Calculated properties

Task: estimate the r2SCAN+U+rVV10 result for tetragonal K2MnBr6 in I4/m.
Answer: total spin moment per formula unit 3.00 μB

Task: estimate the r2SCAN+rVV10 result for inverse spinel magnesium indate in Imma.
Answer: net moment 0.00 μB per formula unit

Q: What does SCAN give for hexagonal WReSe4 in P-6m2 (remark: another spin order may be lower)?
A: The magnetic moment is 0.93 μB per formula unit.

Q: What does DFT (PBE) give for MnCoOS in Cm?
A: The total spin moment is 0.00 μB/formula unit.